Computed values

formula & symmetry & method & unit-cell volume [Å³] & number of atoms in the cell & volume per atom [Å³] \\
\hline
ordered YCuTe$_{0.5}$Se$_{1.5}$ & Cm, #8 & HSE06 & 398.7 & 16 & 24.92 \\